With DFT-r2SCAN, we obtain for Sr2LaGaS5 in Pna21 a cell volume (36 atoms) of 881.6 Å³.
With DFT-r2SCAN, we obtain for Zn2Mg3O5 in Immm, orthorhombic a conventional cell volume of 189.4 Å³ and a number of formula units Z of 2.
With r²SCAN+U, we obtain for BaCoPuO5 in C2/c a unit-cell volume (32 atoms) of 515.8 Å³ and a volume per atom of 16.12 Å³.
With PET-MAD-S 1.6 (machine-learned potential), we obtain for Na3BaLuSe4 in P-43m a unit-cell volume (Z = 1) of 296.8 Å³.
With DFT-PBEsol, we obtain for Mg2Cd3S5 in R3m a volume of the conventional unit cell (hexagonal axes, 30 atoms) of 714.9 Å³ and a volume per atom of 23.83 Å³.
With DFT-r2SCAN, we obtain for Fe5Ge4 in I4/m, tetragonal a unit cell volume of 244.4 Å³ and a number of atoms in the cell of 18.
Calculations on MoHfN2 in P-6m2, hexagonal with DFT-PBEsol yield a unit cell volume of 42.28 Å³ and a number of atoms in the cell of 4.
With r²SCAN+rVV10, we obtain for Tl2ZnGeTe4 in I-42m a unit cell volume of 486.9 Å³ and a number of atoms in the cell of 16.